First-principles data

With r²SCAN, we obtain for hexagonal ScNi3CuB (space group P6/mmm) an E_hull of 0.0 meV/atom, an E_coh of 5.12 eV/atom, an electronic DOS g(EF) of 0.47 per eV per atom, a band-structure Sommerfeld coefficient γ_band of 6.60 mJ/(mol K²) and a theoretical density of 7.00 g cm⁻³.
Calculations on cuspidine-type Gd4Ga2O9 with harmonic phonons (r²SCAN, with PBEsol's Born charges) yield a r2SCAN ratio of the top to the bottom of the first phonon gap (1 if gapless) of 1.03, a ZPVE (r²SCAN) of 59.1 meV/atom, a lattice vibrational entropy (r2SCAN, T = 298 K) of 340 J/(mol K) and a Cv (r2SCAN, harmonic, T = 298 K) of 300 J/(mol K).